First-principles data

1. SiSn in No. 186: r²SCAN0 volume of the conventional unit cell 317.8 Å³, number of formula units Z 6